Calculations on Ca4Al3CrSiBO14 (P1) with r2SCAN+U yield a Vzz(B) of -1.10 ×10²¹ V/m², a B quadrupolar asymmetry parameter ηQ of 0.77, a B quadrupolar coupling constant CQ (absolute value) of 1.08 MHz and a highest ν_NQR(B) of 0.589 MHz.

Calculations on Sr2Ag12In5 (R-3m) with r²SCAN yield a Vzz(Sr) of 1.68 ×10²¹ V/m², a Sr quadrupolar asymmetry parameter ηQ of 0.00, a Sr quadrupolar coupling constant CQ (absolute value) of 12.4 MHz and a highest ν_NQR(Sr) of 2.06 MHz.

Calculations on LaPt2Ga2 (P4/nmm) with r²SCAN yield a Vzz(La) of 4.61 ×10²¹ V/m², a La quadrupolar asymmetry parameter ηQ of 0.00, a La quadrupolar coupling constant CQ (absolute value) of 22.9 MHz and a highest ν_NQR(La) of 4.92 MHz.

With r2SCAN+rVV10, we obtain for TlCaLaCl6 (P-31c) a Vzz(Tl) of 2.19 ×10²¹ V/m², a Tl quadrupolar asymmetry parameter ηQ of 0.00, a Vzz(Ca) of 0.26 ×10²¹ V/m², a Ca quadrupolar asymmetry parameter ηQ of 0.00, a Ca quadrupolar coupling constant CQ (absolute value) of 0.258 MHz and a highest ν_NQR(Ca) of 0.055 MHz.

Calculations on K2EuGeSe5 (P2_1/c) with r2SCAN+rVV10 yield a Vzz(Eu) of -7.41 ×10²¹ V/m², a Eu quadrupolar asymmetry parameter ηQ of 0.53, a Eu quadrupolar coupling constant CQ (absolute value) of 162 MHz, a highest ν_NQR(Eu) of 46.3 MHz, a Vzz(Ge) of 3.09 ×10²¹ V/m² and a Ge quadrupolar asymmetry parameter ηQ of 0.75.

Calculations on Zr4GaAl (P4/mcc) with r²SCAN yield a Vzz(Zr) of 9.20 ×10²¹ V/m², a Zr quadrupolar asymmetry parameter ηQ of 0.18, a Zr quadrupolar coupling constant CQ (absolute value) of 39.2 MHz, a highest ν_NQR(Zr) of 11.7 MHz, a Vzz(Ga) of 7.53 ×10²¹ V/m² and a Ga quadrupolar asymmetry parameter ηQ of 0.00.

With r2SCAN+rVV10, we obtain for C13H10BrN3 (P21) a Vzz(Br) of 74.6 ×10²¹ V/m², a Br quadrupolar asymmetry parameter ηQ of 0.09, a Br quadrupolar coupling constant CQ (absolute value) of 557 MHz and a highest ν_NQR(Br) of 279 MHz.

With r²SCAN, we obtain for FeP4 (C2/c) a Vzz(Fe) of 2.61 ×10²¹ V/m² and a Fe quadrupolar asymmetry parameter ηQ of 0.01.

Calculations on NaYSi2O6 (P2_1/c) with r²SCAN yield a Vzz(Na) of 1.17 ×10²¹ V/m², a Na quadrupolar asymmetry parameter ηQ of 0.45, a Na quadrupolar coupling constant CQ (absolute value) of 2.94 MHz, a highest ν_NQR(Na) of 1.52 MHz, a Vzz(Y) of -3.59 ×10²¹ V/m² and an Y quadrupolar asymmetry parameter ηQ of 0.84.

With r²SCAN, we obtain for SrPd4Au8 (I4/mmm) a Vzz(Sr) of 2.12 ×10²¹ V/m², a Sr quadrupolar asymmetry parameter ηQ of 0.00, a Sr quadrupolar coupling constant CQ (absolute value) of 15.6 MHz, a highest ν_NQR(Sr) of 2.61 MHz, a Vzz(Pd) of -4.86 ×10²¹ V/m² and a Pd quadrupolar asymmetry parameter ηQ of 0.60.

Calculations on LaPt5Sb (R-3) with r²SCAN yield a Vzz(Sb) of -27.2 ×10²¹ V/m², a Sb quadrupolar asymmetry parameter ηQ of 0.00, a Sb quadrupolar coupling constant CQ (absolute value) of 357 MHz and a highest ν_NQR(Sb) of 107 MHz.

Calculations on Mg3IrAg2In3 (P-62m) with r²SCAN yield a Vzz(In) of 8.36 ×10²¹ V/m², an In quadrupolar asymmetry parameter ηQ of 0.90, an In quadrupolar coupling constant CQ (absolute value) of 156 MHz and a highest ν_NQR(In) of 24.2 MHz.

Calculations on Li2SrGeSe4 (I-42m) with r²SCAN yield a Vzz(Se) of 33.0 ×10²¹ V/m² and a Se quadrupolar asymmetry parameter ηQ of 0.10.

With r²SCAN, we obtain for NaLa2SbO6 (R-3) a Vzz(Na) of 0.83 ×10²¹ V/m², a Na quadrupolar asymmetry parameter ηQ of 0.00, a Na quadrupolar coupling constant CQ (absolute value) of 2.09 MHz, a highest ν_NQR(Na) of 1.05 MHz, a Vzz(La) of 17.9 ×10²¹ V/m² and a La quadrupolar asymmetry parameter ηQ of 0.00.

With r²SCAN, we obtain for HfTaNi6 (P-6m2) a Vzz(Hf) of -10.1 ×10²¹ V/m², a Hf quadrupolar asymmetry parameter ηQ of 0.00, a Hf quadrupolar coupling constant CQ (absolute value) of 824 MHz, a highest ν_NQR(Hf) of 177 MHz, a Vzz(Ta) of -12.5 ×10²¹ V/m² and a Ta quadrupolar asymmetry parameter ηQ of 0.00.

Calculations on NiFeTa4O12 (Cmmm) with r2SCAN+U yield a Vzz(Ni) of 0.90 ×10²¹ V/m², a Ni quadrupolar asymmetry parameter ηQ of 0.05, a Ni quadrupolar coupling constant CQ (absolute value) of 3.52 MHz, a highest ν_NQR(Ni) of 1.76 MHz, a Vzz(Fe) of 17.2 ×10²¹ V/m² and a Fe quadrupolar asymmetry parameter ηQ of 0.28.

With r²SCAN, we obtain for Zr2FePdBi2 (I-42d) a Vzz(Zr) of -2.58 ×10²¹ V/m², a Zr quadrupolar asymmetry parameter ηQ of 0.81, a Zr quadrupolar coupling constant CQ (absolute value) of 11.0 MHz, a highest ν_NQR(Zr) of 3.00 MHz, a Vzz(Fe) of 0.45 ×10²¹ V/m² and a Fe quadrupolar asymmetry parameter ηQ of 0.00.

With r2SCAN+U, we obtain for Cs2Co(SO4)2·6H2O Tutton's salt a Vzz(Cs) of 2.97 ×10²¹ V/m², a Cs quadrupolar asymmetry parameter ηQ of 0.91, a Cs quadrupolar coupling constant CQ (absolute value) of 0.246 MHz, a highest ν_NQR(Cs) of 0.048 MHz, a Vzz(Co) of 10.6 ×10²¹ V/m² and a Co quadrupolar asymmetry parameter ηQ of 0.24.

Calculations on SrCaGa4O8 (Imm2) with r²SCAN yield a Vzz(Sr) of 4.32 ×10²¹ V/m², a Sr quadrupolar asymmetry parameter ηQ of 0.23, a Sr quadrupolar coupling constant CQ (absolute value) of 31.9 MHz, a highest ν_NQR(Sr) of 5.29 MHz, a Vzz(Ca) of 3.78 ×10²¹ V/m² and a Ca quadrupolar asymmetry parameter ηQ of 0.81.

With r²SCAN, we obtain for InAlF4 (P4/mmm) a Vzz(In) of 2.16 ×10²¹ V/m², an In quadrupolar asymmetry parameter ηQ of 0.00, an In quadrupolar coupling constant CQ (absolute value) of 40.3 MHz, a highest ν_NQR(In) of 6.71 MHz, a Vzz(Al) of -2.13 ×10²¹ V/m² and an Al quadrupolar asymmetry parameter ηQ of 0.00.

Calculations on LaAg2TeO6 (P21/c) with r²SCAN yield a Vzz(Te) of 6.01 ×10²¹ V/m² and a Te quadrupolar asymmetry parameter ηQ of 0.41.

Calculations on AgCu2O2(SO4)2 (C2/m) with r²SCAN yield a Vzz(S) of -3.67 ×10²¹ V/m², a S quadrupolar asymmetry parameter ηQ of 0.83, a S quadrupolar coupling constant CQ (absolute value) of 6.16 MHz and a highest ν_NQR(S) of 3.41 MHz.

With r2SCAN+rVV10, we obtain for La4SiTe3 (P2/c) a Vzz(Si) of 0.29 ×10²¹ V/m² and a Si quadrupolar asymmetry parameter ηQ of 0.52.

Calculations on RhPdGa2 (P4/mmm) with r²SCAN yield a Vzz(Ga) of -2.36 ×10²¹ V/m², a Ga quadrupolar asymmetry parameter ηQ of 0.00, a Ga quadrupolar coupling constant CQ (absolute value) of 9.78 MHz and a highest ν_NQR(Ga) of 4.89 MHz.